{"formula": "BaLaSbO5", "sg": "P21/c", "xc": "r2SCAN", "magnetic moment [μB/atom]": 0.00}
{"formula": "Cs2Sc(HPO3)2Cl", "sg": "P-3m1", "xc": "r2SCAN", "magnetic moment [μB/atom]": 0.00}
{"formula": "Mn3Ir", "sg": "I4/mmm", "case": "-1.2% (001) biaxial strain", "xc": "r2SCAN", "remark": "doubtful", "magnetic moment [μB/atom]": 0.61}
{"formula": "Ca2MnRuO6", "sg": "P21/c", "xc": "r2SCAN", "magnetic moment [μB/atom]": 0.10}
{"formula": "VAu5", "sg": "C2/m", "xc": "r2SCAN", "magnetic moment [μB/atom]": 0.00}
{"formula": "YAl3N4", "sg": "P3m1", "xc": "r2SCAN", "magnetic moment [μB/atom]": 0.00}
{"formula": "ScPtCd", "sg": "Cmcm", "xc": "r2SCAN", "magnetic moment [μB/atom]": 0.00}
{"formula": "Zr3CoRh2", "sg": "Cmmm", "xc": "r2SCAN", "magnetic moment [μB/atom]": 0.00}
{"formula": "Cu2ZrF8", "sg": "I422", "case": "(101) surface, 4.7 Å film", "xc": "r2SCAN", "magnetic moment [μB/atom]": 0.18}
{"formula": "SmZnPO", "sg": "R-3m", "xc": "HSE06", "remark": "4f moments left out", "magnetic moment [μB/atom]": 0.00}
{"formula": "YScF6", "sg": "Pmn21", "xc": "r2SCAN+rVV10", "magnetic moment [μB/atom]": 0.00}
{"formula": "TaAu2", "sg": "I4/mmm", "xc": "r2SCAN", "magnetic moment [μB/atom]": 0.00}